{"compound": "tetragonal CaLa2As2", "space_group": "P4/mbm", "method": "r²SCAN+rVV10", "remark": "metallic, and in good metals electrons carry most of the heat", "K/G": 1.54, "P-wave velocity VP [km s⁻¹]": 4.54, "transverse speed of sound [km s⁻¹]": 2.68, "mean sound velocity vm [km s⁻¹]": 2.97, "TD [K]": 292, "minimum phonon thermal conductivity [W/(m·K)]": 0.60}
{"compound": "SiH/SnSe2 heterobilayer", "method": "r²SCAN+rVV10 with HSE06 band edges", "remark": "unreliable, as it has next to no gap; this method failed a lab check: barrier for holes", "valence band offset Ev(SnSe2) − Ev(SiH) [eV]": -0.887}
{"compound": "orthorhombic Sc3PtIn2", "space_group": "Cmmm", "method": "r2SCAN", "unscreened plasma frequency [eV]": 2.86, "rms band velocity at the Fermi level [×10⁵ m/s]": 3.17, "λ × ρ0 [×10⁻¹⁶ Ω m²]": 20.9, "smallest principal plasma frequency [eV]": 2.42, "maximum Drude plasma frequency [eV]": 3.24, "ρλ along the most favorable axis [×10⁻¹⁶ Ω m²]": 18.3}
{"compound": "NbAgZn6", "space_group": "P4/mmm", "method": "r2SCAN", "volume [Å3/atom]": 15}
{"compound": "α-gallium mononitride", "system": "substitutional Ca on the Ga site paired with substitutional Cd on the Ga site (Ca_{Ga}–Cd_{Ga})", "method": "HSE06", "M_tot (q = -1) [μB]": 1, "M_tot (q = -2) [μB]": 0}
{"compound": "BaMnAlF7", "space_group": "C2/c", "method": "r²SCAN+U", "electron effective mass [m_e]": 0.57}
{"compound": "tetragonal Ta9VO25", "space_group": "I-4", "method": "r2SCAN", "high-frequency dielectric constant ε∞": 4.73, "lattice contribution to the permittivity ε_latt": 37.2, "n": 2.17, "refractive index anisotropy (Δn)": 0.085, "optical reflectivity at photon energies below Eg": 0.137, "electronic contribution to the polarizability [Å³ per formula unit]": 62.7}
{"compound": "fcc Cu(100) on top of cubic MgTe2(100)", "method": "r²SCAN+rVV10 with HSE06 band edges", "remark": "this method failed a lab check: a barrier's change between two metals on one substrate", "Ec − EF at the interface [eV]": 0.923, "EF − Ev at the interface [eV]": 0.819}
{"compound": "NaCu2AsSe4", "space_group": "I-42m", "method": "r2SCAN", "effective mass of holes in the a–b plane [m_e]": 0.86, "c-axis hole mass mh,c [m_e]": 0.64}
{"compound": "cubic V3Ga2N", "space_group": "P4132", "method": "r2SCAN", "remark": "without LO-TO splitting", "highest Γ-point phonon frequency [cm^-1]": 609}
{"compound": "monoclinic C18H16FNO2", "space_group": "P21", "method": "r²SCAN+rVV10", "energy above the hull (EAH) [meV atom⁻¹]": 179, "cohesive energy [eV atom⁻¹]": 5.14, "D_calc [g cm⁻³]": 1.38}
{"compound": "tetragonal SnGe2Si", "space_group": "I-42d", "method": "r2SCAN", "elastic constant C11 [GPa]": 117, "elastic constant C12 [GPa]": 43.9, "elastic constant C13 [GPa]": 45.0, "elastic constant C33 [GPa]": 115, "elastic constant C44 [GPa]": 60.0, "elastic constant C66 [GPa]": 59.5}
{"compound": "tetragonal Tl2PbTa2O7", "space_group": "I4/mmm", "method": "r2SCAN", "effective mass of holes in the a–b plane [m_e]": 0.79, "c-axis hole mass mh,c [m_e]": 1.8}
{"compound": "rhombohedral FeCu2Au", "space_group": "R-3m", "method": "LDA", "ΔEf [eV atom⁻¹]": 0.2}
{"compound": "triclinic C22H20N6O10Zn", "space_group": "P-1", "method": "r²SCAN+rVV10 shifted to the HSE06 gap", "refractive index at 589 nm in a direction 49° from the a axis": 1.50, "refractive index at 589 nm in a direction 44° from the b axis": 1.95, "refractive index at 589 nm in a direction 47° from the a axis": 2.21}
{"compound": "Ir4Co", "space_group": "R-3m", "method": "PBEsol", "remark": "without LO-TO splitting", "highest Γ-point phonon frequency [cm^-1]": 275}